Simulation summary

[r2SCAN, harmonic] B2KO6Sb [Cc]: first phonon band gap edge ratio from r2SCAN (upper/lower, 1 when there is no gap) = 1.06, DFT-r2SCAN zero point energy = 97.9 meV/atom, vibrational entropy S_vib at 298 K (r2SCAN) = 170 J/(mol K)
[PBEsol+DMFT] Al3CoGa2Nb3 [P-62m]: γel = 33.903 mJ/(mol K²)
[DFT (r2SCAN)] amorphous Mo51W49 alloy (remark: a learned potential made the glass; some cells are partly ordered): D(EF) = 0.77 per eV per atom, γ_bare = 2.2 ×10⁻⁴ k_B/K per atom
[DFT (r2SCAN)] Au5K [P6/mmm]: ΔE_hull = 0.0 meV/atom, energy of cohesion = 3.24 eV per atom, total DOS at the Fermi energy = 0.22 per eV per atom, bare electronic specific heat coefficient γ = 3.12 mJ/(mol K²), density ρ = 13.25 g/cm3, E_form (SOC) = -0.244 eV per atom